Computed values

With RS-DDH, we obtain for B4 magnesium selenide a calculated E_gap of 4.2 eV. As measured, MgSe (zinc blende, F-43m) has a band gap of 4.05 eV (300 K).